Simulation summary

Formula & Space group & Method & Result \\
\hline
Tl2MnTi2S6 & C2/m & r2SCAN meta-GGA & energy above hull 12 meV/atom; cohesive energy 4.29 eV/atom; density 5.00 g/cm³; formation energy with spin-orbit coupling -1.128 eV/atom \\
RbLiPbCl6 & P312 & r2SCAN+rVV10 & energy above hull 51 meV/atom; cohesive energy 3.00 eV/atom; density 3.15 g/cm³; formation energy with spin-orbit coupling -1.481 eV/atom \\
K₂Li₃GaO₄ & P2₁/c & r2SCAN meta-GGA & energy above hull 0.0 meV/atom; cohesive energy 4.02 eV/atom; density 3.16 g/cm³ \\
zirconolite (CaZrTi₂O₇) & C2/c & r2SCAN meta-GGA & energy above hull 7 meV/atom; cohesive energy 6.86 eV/atom; density 4.43 g/cm³ \\